Calculated properties

A carbon–magnesium defect pair (CAl–MgAl) in α-alumina [R-3c] was studied in HSE (remark: C_Al–Mg_Al(-5) has rearranged away from the named sites; the host may rearrange around C_Al–Mg_Al(-5); some electrons of C_Al–Mg_Al(-5) may be the host's own; C_Al–Mg_Al(-5) may not be converged; C_Al–Mg_Al(-6) can rearrange into a lower defect; C_Al–Mg_Al(-6) has rearranged away from the named sites; the host may rearrange around C_Al–Mg_Al(-6); some electrons of C_Al–Mg_Al(-6) may be the host's own; C_Al–Mg_Al(-6) may not be converged), where its (-6/-5) level relative to the valence band maximum equals 7.89 eV and its (-6/-5) level's depth below the conduction band minimum equals 0.22 eV.

Lanthanum at the barium position (LaBa) in trigonal BaMg5As4 [P-3m1] was studied in HSE, where its (0/+1) level relative to the valence band maximum equals 1.37 eV and its (0/+1) level's depth below the conduction band minimum equals 0.02 eV.

A native oxygen interstitial (O_i) in monoclinic strontium metavanadate [C2/m] was studied in r2SCAN with HSE06 band edges (remark: The perfect crystal gains by a distortion that a defect or a carrier set off in another calculation, so it is probably unstable at 0 K, and these numbers are for the undistorted form), where its (0/+1) level relative to the valence band maximum equals 1.54 eV, its (0/+1) level's depth below the conduction band minimum equals 2.46 eV, its (-2/0) level relative to the valence band maximum equals 2.81 eV and its (-2/0) level's depth below the conduction band minimum equals 1.19 eV.

Interstitial C in alpha-GeTe [R3m] was studied in r2SCAN+rVV10 with HSE06 band edges, where its (-1/0) level relative to the valence band maximum equals 0.00 eV, its (-1/0) level's depth below the conduction band minimum equals 0.72 eV, its (-2/-1) level relative to the valence band maximum equals 0.00 eV and its (-2/-1) level's depth below the conduction band minimum equals 0.72 eV.

Within HSE, a vacant germanium site (VGe) in gamma-germanium nitride (16d site (0.5, 0.5, 0.5)) is found to have a (+3/+4) level relative to the valence band maximum of 0.47 eV, a (+3/+4) level's depth below the conduction band minimum of 2.97 eV, a (+2/+3) level relative to the valence band maximum of 0.91 eV, a (+2/+3) level's depth below the conduction band minimum of 2.53 eV, a (+1/+2) level relative to the valence band maximum of 1.10 eV and a (+1/+2) level's depth below the conduction band minimum of 2.34 eV.

A vacant oxygen site (VO) in calcite-type zinc carbonate was studied in r2SCAN with HSE06 band edges, where its (-2/-1) level relative to the valence band maximum equals 5.44 eV and its (-2/-1) level's depth below the conduction band minimum equals 0.39 eV.

Within r2SCAN with HSE06 band edges, Cu vacancy in Cu2GaAlSe2S2 [C2] (site 2a at 0 0 0) is found to have a (-1/0) level relative to the valence band maximum of 0.10 eV and a (-1/0) level's depth below the conduction band minimum of 2.07 eV.

A vacant oxygen site (VO) in tetragonal BaAu2O4 [I41/a] was studied in HSE, where its (-1/0) level relative to the valence band maximum equals 2.12 eV, its (-1/0) level's depth below the conduction band minimum equals 0.98 eV, its (-2/-1) level relative to the valence band maximum equals 2.76 eV and its (-2/-1) level's depth below the conduction band minimum equals 0.34 eV.

Within HSE, a native sulfur interstitial (S_i) in monoclinic Dy2OS2 [P21/c] (remark: 4f levels left out) is found to have a (0/+2) level relative to the valence band maximum of 0.50 eV, a (0/+2) level's depth below the conduction band minimum of 3.05 eV, a (-2/0) level relative to the valence band maximum of 2.54 eV and a (-2/0) level's depth below the conduction band minimum of 1.00 eV.

An oxygen-on-tellurium antisite defect (OTe) in tetragonal lanthanum oxytelluride [I4/mmm] was studied in DD-RSH-CAM, where its (0/+2) level relative to the valence band maximum equals 0.89 eV, its (0/+2) level's depth below the conduction band minimum equals 2.17 eV, its (-1/0) level relative to the valence band maximum equals 2.74 eV and its (-1/0) level's depth below the conduction band minimum equals 0.31 eV.

Magnesium at the copper position (MgCu) in monoclinic KCu4AsS4 [P21] (Wyckoff position 2a (0.42, 0.12, 0.87)) was studied in HSE (remark: further charges may be stable), where its (-1/+1) level relative to the valence band maximum equals 1.54 eV and its (-1/+1) level's depth below the conduction band minimum equals 0.70 eV.

Sr vacancy in Sr6TiO8 [Fm-3m] was studied in r2SCAN with HSE06 band edges, where its (-2/-1) level relative to the valence band maximum equals 1.35 eV and its (-2/-1) level's depth below the conduction band minimum equals 3.40 eV.

Within r2SCAN with HSE06 band edges, zinc in an interstitial position (Zn_i) in cubic scandium oxide [Ia-3] (remark: further charges may be stable) is found to have a (0/+2) level relative to the valence band maximum of 4.38 eV, a (0/+2) level's depth below the conduction band minimum of 1.31 eV, a (-2/0) level relative to the valence band maximum of 5.19 eV and a (-2/0) level's depth below the conduction band minimum of 0.51 eV.

Lanthanum at the barium position (LaBa) in monoclinic Ba6Sc2Al4O15 [P2/c] (4g site at (0.5, 0.25, 0.58)) was studied in HSE (remark: further charges may be stable), where its (-1/+1) level relative to the valence band maximum equals 4.98 eV and its (-1/+1) level's depth below the conduction band minimum equals 0.39 eV.

A native zirconium interstitial (Zr_i) in tetragonal ordered Hf0.75Zr0.25O2 [I-42m] was studied in r2SCAN with HSE06 band edges (remark: further charges may be stable), where its (0/+1) level relative to the valence band maximum equals 4.45 eV and its (0/+1) level's depth below the conduction band minimum equals 1.71 eV.

Al on Ge's site in Al2Ge2O7 [C2/c] was studied in HSE, where its (0/+1) level relative to the valence band maximum equals 0.88 eV, its (0/+1) level's depth below the conduction band minimum equals 4.74 eV, its (-1/0) level relative to the valence band maximum equals 1.45 eV and its (-1/0) level's depth below the conduction band minimum equals 4.17 eV.